| Formula | Symmetry | Case | Functional | Remark | Result | experiment |
|---|---|---|---|---|---|---|
| cubic perovskite KNbO3 | - | - | rev-vdW-DF2 | - | isotropic shear modulus 118 GPa; orientation-averaged Young's modulus 292 GPa; ν_iso 0.235; C11 404 GPa; C12 74.2 GPa; C13 74.2 GPa | C11 = 255 GPa (cubic perovskite), C12 = 80 GPa (cubic perovskite) |
| orthorhombic Sr2ZnUS5 | No. 36 | - | r2SCAN | - | average Sr Bader charge 1.56 e; average Zn Bader charge 0.90 e; average U Bader charge 2.09 e; average S Bader charge -1.22 e | - |
| Cu2MnTe3 | Imm2 | - | r2SCAN | - | minimum principal-axis plasma energy ħω_p,min 3.61 eV; middle principal plasma frequency normalised by the highest 0.88; planar-surface αs 53 %; visible light transmittance of a film 10 nm thick 66 %; −ε1/ε2 at 633 nm 0.00; reflectivity R(λ = 633 nm) 16 % | - |
| hexagonal Ca6MnN5 | No. 193 | (10-12)-oriented surface, outermost layer Ca, subsurface N | r2SCAN | - | out-of-plane displacement of outer calcium atoms (positive away from the slab centre) -0.07 Å | - |
| bixbyite Sc2O3 | - | V_{O} migration, +2 charge state | CCSD(T) embedded in RPA+ | not checked against measurements | activation energy for one hop over the second-shortest distance (2.74 Å) 1.31 eV | - |
| orthorhombic Hf4N | No. 64 | at 5 GPa | MACE-MPA-0 (machine-learned potential) | - | volume per atom 18 A^3/atom | - |
| trigonal Zr(HPO3)2 | No. 164 | - | r2SCAN+rVV10 | - | occupation n_4d per Zr atom 1.7; normalized first moment of the occupied Zr 4d projected density of states about the VBM -3.95 eV; occupation n_1s per H atom 1.0; normalized first moment of the occupied H 1s projected density of states about the VBM -3.74 eV; occupation n_3p per P atom 1.4; normalized first moment of the occupied P 3p projected density of states about the VBM -5.25 eV | - |
| triclinic C14H9Cu2N5S2 | No. 2 | - | r2SCAN+rVV10 | - | energy above the convex hull 213 meV per atom; cohesive energy per atom 5.20 eV/atom; density ρ 2.13 g cm⁻³ | - |